With r2SCAN+rVV10, we obtain for Rb₂Pd₃Se₄ in Fddd a conventional cell volume (72 atoms) of 1888 Å³ and a volume per atom of 26.22 Å³.

With r2SCAN meta-GGA, we obtain for Hf2AsO2 in I4/mmm a conventional cell volume of 141.5 Å³, a number of atoms in the cell of 10 and a volume per atom of 14.15 Å³.

With r2SCAN+U, we obtain for BaNi₂F₆ in P3̄1m a conventional cell volume (Z = 1) of 136.7 Å³ and a volume per atom of 15.19 Å³.

With r2SCAN meta-GGA, we obtain for Ga₅InN₆ in P4/mmm a conventional cell volume of 120.7 Å³ and a number of formula units Z of 1.

Calculations on Tb2NiAs2 in P63/mmc with r2SCAN meta-GGA yield a conventional cell volume (10 atoms) of 207.2 Å³.

With PET-MAD-S 1.6+D3(BJ) (machine-learned potential), we obtain for CaHgF₂I₂ in R3̄m a conventional cell volume (hexagonal axes) of 601.7 Å³ and a number of formula units Z of 3.

With r2SCAN meta-GGA, we obtain for Hf₄AgAu in P4/mmm a conventional cell volume (Z = 1) of 122.3 Å³.

Calculations on PtRhCuAl₃ in I4/mmm with HSE06 hybrid DFT yield a conventional cell volume of 326.5 Å³ and a number of formula units Z of 4.

With DFT (PBEsol), we obtain for WPt₃CuAg in I4/mmm a conventional cell volume (24 atoms) of 354.5 Å³.

Calculations on Sr₂Mn₄PbGe₃ in Amm2 with DFT (PBEsol) yield a conventional cell volume (20 atoms) of 384.9 Å³.

Calculations on ScIn₂P₂As in P6̄m2 with r2SCAN+D3(BJ) yield a conventional cell volume (6 atoms) of 165.7 Å³.

With r2SCAN meta-GGA, we obtain for BaAg₂HgF₆ in Cmmm a conventional cell volume of 375.0 Å³, a number of formula units Z of 2 and a volume per atom of 18.75 Å³.

Calculations on AgSn₂Sb in R3m with r2SCAN meta-GGA yield a conventional cell volume (hexagonal axes) of 322.4 Å³, a number of formula units Z of 3 and a volume per atom of 26.86 Å³.

Calculations on K4ZnP2 in R-3m with DFT (PBE) yield a conventional cell volume (hexagonal axes, 21 atoms) of 733.5 Å³ and a volume per atom of 34.93 Å³.

Calculations on MoTeSe in R3m with DFT-LDA yield a conventional cell volume (hexagonal axes) of 198.0 Å³, a number of atoms in the cell of 9 and a volume per atom of 22.00 Å³.

Calculations on MoTi in Pm-3m with EAM (force field) yield a conventional cell volume of 32.75 Å³ and a number of formula units Z of 1.